Computed values

At the r2SCAN level, BaCaPd$_2$Zn$_2$ in P$\bar{3}$m1, no. 164 shows an elastic stiffness C11 of 96.3 GPa, an elastic stiffness C12 of 54.6 GPa, an elastic stiffness C13 of 42.7 GPa, an elastic stiffness C33 of 50.9 GPa, an elastic stiffness C44 of 23.0 GPa and an elastic stiffness C14 of 1.5 GPa.
According to r2SCAN, Sc6CuAl5 in Cmmm has an elastic stiffness C44 of 88.7 GPa, an elastic stiffness C55 of 92.3 GPa and an elastic stiffness C66 of 11.2 GPa.
At the r2SCAN level, Ag$_2$SiS$_3$ in Cmc2$_1$, no. 36 shows an elastic stiffness C44 of 11.1 GPa, an elastic stiffness C55 of 16.1 GPa and an elastic stiffness C66 of 15.2 GPa.
At the r2SCAN level, Ca$_3$Ag$_3$Au$_2$ in P$\bar{6}$2m, no. 189 shows an elastic stiffness C11 of 89.8 GPa, an elastic stiffness C12 of 41.6 GPa, an elastic stiffness C13 of 44.0 GPa, an elastic stiffness C33 of 68.2 GPa and an elastic stiffness C44 of 28.4 GPa.
At the r2SCAN level, Ni$_9$SnSb$_2$ in P4/mmm, no. 123 shows an elastic stiffness C11 of 277 GPa, an elastic stiffness C12 of 142 GPa, an elastic stiffness C13 of 144 GPa, an elastic stiffness C33 of 276 GPa, an elastic stiffness C44 of 88.3 GPa and an elastic stiffness C66 of 87.9 GPa.
At the r2SCAN level, Ti$_3$SnO in Cmcm, no. 63 shows an elastic stiffness C44 of 43.6 GPa, an elastic stiffness C55 of 69.1 GPa and an elastic stiffness C66 of 95.5 GPa.
According to r2SCAN+U+rVV10, Bi$_2$NiF$_8$ in C2/m, no. 12 has an elastic stiffness C11 of 122 GPa, an elastic stiffness C12 of 65.5 GPa, an elastic stiffness C13 of 67.4 GPa, an elastic stiffness C22 of 187 GPa, an elastic stiffness C23 of 76.4 GPa and an elastic stiffness C33 of 57.8 GPa.
According to r2SCAN+rVV10, BaSb$_3$ in C2/m, no. 12 has an elastic stiffness C46 of -1.2 GPa.
At the r2SCAN level, BaHg$_2$O$_2$Cl$_2$ in P4/mbm, no. 127 shows an elastic stiffness C11 of 56.7 GPa, an elastic stiffness C12 of 50.3 GPa, an elastic stiffness C13 of 39.9 GPa, an elastic stiffness C33 of 64.3 GPa, an elastic stiffness C44 of 23.9 GPa and an elastic stiffness C66 of 24.6 GPa.
At the r2SCAN level, Hf8C4ON3 in R-3m shows an elastic stiffness C11 of 500 GPa, an elastic stiffness C12 of 129 GPa, an elastic stiffness C13 of 140 GPa, an elastic stiffness C33 of 469 GPa, an elastic stiffness C44 of 190 GPa and an elastic stiffness C14 of -14.5 GPa.
At the r2SCAN level, Hf$_2$PtZn in Amm2, no. 38 shows an elastic stiffness C44 of 22.9 GPa, an elastic stiffness C55 of 92.9 GPa and an elastic stiffness C66 of 110 GPa.
According to r2SCAN+rVV10, aluminium telluride in Cc, no. 9 has an elastic stiffness C11 of 49.0 GPa, an elastic stiffness C12 of 18.1 GPa, an elastic stiffness C13 of 12.0 GPa, an elastic stiffness C22 of 53.6 GPa, an elastic stiffness C23 of 14.1 GPa and an elastic stiffness C33 of 79.5 GPa.